Formula & Space group & Case & Method & Remark & Result \\
\hline
TiTa3C4 & Pm-3m & - & PBEsol + spin-orbit coupling & - & plasma energy 7.1 eV; root mean square Fermi speed 0.82 ×10⁶ m/s; coupling weighted logarithmic mean phonon energy 29 meV; coupling weighted root mean square phonon energy 45 meV; lambda times mean square phonon energy 1300 meV²; phonon energy below which half of lambda lies 21 meV \\
CoYBa2O5 & P2_1/c & - & r2SCAN+U shifted to the HSE06 gap & - & refractive index at 589 nm (along b) 1.97; refractive index at 589 nm (at 18° from c) 1.99; refractive index at 589 nm (at 13° from a) 2.06 \\
ZrInAuTe3 & Cmcm & - & r2SCAN+rVV10 & - & states at the Fermi level per eV per atom of its element (Au 5d) 0.030; states at the Fermi level per eV per atom of its element (In 5s) 0.011; states at the Fermi level per eV per atom of its element (In 5p) 0.038; states at the Fermi level per eV per atom of its element (Zr 4d) 0.34; states at the Fermi level per eV per atom of its element (Te 5s) 0.002; states at the Fermi level per eV per atom of its element (Te 5p) 0.058 \\
Ge3SeS2 & P2_1/m & negative charge carriers (e⁻) & HSE06 + spin-orbit coupling & - & Seebeck coefficient at 300 K (doping 1e+18 per cm³) -381 μV/K; Seebeck coefficient at 300 K (doping 1e+19 per cm³) -198 μV/K; Seebeck coefficient at 300 K (doping 1e+20 per cm³) -75 μV/K; Seebeck coefficient at 300 K (doping 1e+21 per cm³) -54 μV/K \\
InPdSc & Cmcm & - & r²SCAN & - & density of states within about 0.2 eV of the Fermi level 0.468 states/eV per atom; Drude plasma energy (mean over directions) 4.923 eV; resistivity times mean free path, ρλ (mean over directions) 13.53 10⁻¹⁶ Ω m² \\
CoNi3 & P6_3/mmc & - & DFT-LDA & doubtful: it includes the strain energy of another functional's geometry & formation energy 0.04 eV/atom \\
Pd12CoMn3 & P4/mmm & - & r2SCAN + spin-orbit coupling & - & orbital moments (spins along c, Co) 0.097 μB \\
caesium lithium sulphate (CsLiSO4) & Pnma & Li(i) & DD-RSH-CAM & further charges may be stable; The perfect crystal gains by a distortion that a defect or a carrier set off in another calculation, so it is probably unstable at 0 K, and these numbers are for the undistorted form & transition level above valence band (+1/0) 9.02 eV; transition level below conduction band (+1/0) 1.20 eV \\
Na3Ce2AgSe6 & C2/m & - & r2SCAN+rVV10 shifted to the HSE06 gap & - & theoretical onset above band gap 0.10 eV; onset of direct absorption at 10 per μm 1.72 eV; efficiency of an ideal solar cell 0.5 μm thick by direct absorption 28.0 % \\
Sn2CdMg3O8 & C2/m & In(Sn), 1 out of 4 & vdW-DF-cx & - & net spin moment of the cell 0.975 μB; largest spin moment on one atom 0.181 μB \\
In7Ni4La3 & C2/m & - & r²SCAN & - & unscreened plasma energy of free electrons 2.96 eV; least unscreened plasma energy over polarisations 2.23 eV; lowest plasmon 12.25 eV; plasmonic quality −ε1/ε2 at 633 nm 0.33; sunlight absorbed by an opaque piece 39 %; daylight through a 10 nm film 28 % \\
Ga3InAs4 & Pmm2 & -1% (010) biaxial strain & r²SCAN & - & lowest optical phonon at the zone centre (negative if imaginary) 57.89 cm⁻¹ \\
NiPd3Se6 & R3 & - & r²SCAN & - & field gradient Vzz (Ni) -0.28 ×10²¹ V/m²; field gradient's asymmetry (Ni) 0.17; quadrupole coupling size (Ni) 1.11 MHz; highest NQR line (Ni) 0.560 MHz \\
BiSn2Sb & R-3m & - & r2SCAN+rVV10 & - & reflectance (450 nm) 89 %; reflectance (550 nm) 89 %; reflectance (633 nm) 89 %; reflectance (650 nm) 89 % \\
columbite CaNb2O6 (010)/cubic ZnS (110) stack & - & - & r2SCAN+rVV10 & - & work of separation 0.675 J/m²; shortest distance across 1.98 Å; interface dipole -0.162 eV \\
LiBiZnF6 & P-31c & - & r2SCAN shifted to the HSE06 gap & - & refractive index at 589 nm (across c) 1.65; refractive index at 589 nm (along c) 1.66 \\
TlNaF4 & P6_3mc & - & r²SCAN & - & formation energy -2.35 eV/atom \\
MnFeSi4 & P4/mmm & - & r²SCAN & - & reflectance (450 nm) 43 %; reflectance (550 nm) 44 %; reflectance (633 nm) 43 %; reflectance (650 nm) 42 % \\
IrFeSrP2 & I-4m2 & 193Ir nuclear gamma resonance (NGR) spectrum & r²SCAN & - & isomer shift against Ir metal (Ir) 0.04 mm/s \\
AgPI3 & P-1 & - & r2SCAN+rVV10 & - & energy above hull 50 meV/atom; cohesive energy 2.31 eV/atom; density 4.71 g/cm³; formation energy with spin-orbit coupling -0.089 eV/atom \\
Y3Rh2Pt & P4/mmm & - & r²SCAN & - & mean Bader charge (Y) 1.66 e; mean Bader charge (Rh) -1.63 e; mean Bader charge (Pt) -1.72 e \\
TcIr & P-6m2 & - & r²SCAN & - & nearest neighbours (Tc–Ir) 2.69 Å \\
Cs2TiO(P2O7) & P212121 & - & r²SCAN & - & elastic constant (C44) 16.3 GPa; elastic constant (C55) 11.6 GPa; elastic constant (C66) 27.3 GPa \\
Hg4ZnTe5 & R3m & - & r²SCAN & - & density 7.335 g/cm³; mean distance to the nearest neighbour 2.785 Å; lattice constant a 4.583 Å; lattice constant c 56.23 Å; mean distance from the Zn site to its 4 nearest neighbours 2.724 Å \\
zirconium pyroarsenate (ZrAs2O7) & C2/c & - & r²SCAN & - & vibrational free energy (50 K) 77 meV/atom; vibrational free energy (100 K) 75 meV/atom; vibrational free energy (200 K) 65 meV/atom; vibrational free energy (298 K) 49 meV/atom; vibrational free energy (600 K) -35 meV/atom; vibrational free energy (1000 K) -201 meV/atom \\
actinium mononitride (AcN) & Fm-3m & - & HSE & - & theoretical band gap 0.58 eV \\
W3Y2Ba6O18 & R-3m & negative charge carriers (e⁻) & r2SCAN + spin-orbit coupling & - & Seebeck coefficient at 600 K (doping 1e+18 per cm³) -752 μV/K; Seebeck coefficient at 600 K (doping 1e+19 per cm³) -553 μV/K; Seebeck coefficient at 600 K (doping 1e+20 per cm³) -354 μV/K; Seebeck coefficient at 600 K (doping 1e+21 per cm³) -150 μV/K \\
potassium zirconium fluoride (K2ZrF6) & C2/c & - & r²SCAN & - & vibrational free energy (50 K) 46 meV/atom; vibrational free energy (100 K) 43 meV/atom; vibrational free energy (200 K) 30 meV/atom; vibrational free energy (298 K) 7 meV/atom; vibrational free energy (600 K) -104 meV/atom; vibrational free energy (1000 K) -308 meV/atom \\
pyrite-type palladium dinitride & Pa-3 & - & r²SCAN & - & permittivity at 633 nm (ε1) -8.0; permittivity at 633 nm (ε2) 10 \\
In2SrSe4 & Fddd & In(Se), Wyck. 32h, x/a = 0.02, y/b = 0.25, z/c = 0.59, allowed chemical potentials that minimize the defect's E_f & r2SCAN+rVV10 with HSE06 band edges & further charges may be stable & formation energy with Fermi level at valence band top (charge +2) -0.11 eV; formation energy with Fermi level at valence band top (charge 0) 2.30 eV; formation energy with Fermi level at valence band top (charge -1) 4.37 eV; formation energy with Fermi level at valence band top (charge -3) 9.75 eV \\
La3Ru4Ge4 & I-43m & - & r²SCAN & - & states at the Fermi level per eV per atom of its element (La 5d) 0.79; states at the Fermi level per eV per atom of its element (La 4f) 0.13; states at the Fermi level per eV per atom of its element (Ru 4d) 1.05; states at the Fermi level per eV per atom of its element (Ge 4s) 0.063; states at the Fermi level per eV per atom of its element (Ge 4p) 0.35 \\
GaAlIn2Te6 & P1 & - & PBEsol+D3(BJ) & doubtful: it includes the strain energy of another functional's geometry & formation energy -0.22 eV/atom \\